Calculated properties

## rammelsbergite (NiAs2) [Pnnm], (101) surface
RPBE results
DFT-RPBE adsorption energy E$_{ads}$ of O: 1.588 eV
adsorption energy of OOH calculated with the RPBE functional: 3.88 eV
RPBE adsorption energy of O relative to that of OOH: -2.30 eV

## Fe4Pd4B [I4/mmm], (101) surface
RPBE results
DFT-RPBE adsorption energy E$_{ads}$ of O: -0.16 eV

## (110)-oriented RbAg$_{3}$Al$_{2}$ surface [Cmcm]
RPBE results
remark: relaxed again to a volume 8% larger than its try's
DFT-RPBE adsorption energy E$_{ads}$ of O: -1.827 eV
adsorption energy of OOH calculated with the RPBE functional: 3.10 eV
RPBE adsorption energy of O relative to that of OOH: -4.93 eV

## (111)-oriented Cu$_{7}$Ge surface [Fm$\bar{3}$m]
RPBE results
remark: relaxed again to a volume 8% larger than its try's
DFT-RPBE adsorption energy E$_{ads}$ of O: 0.98 eV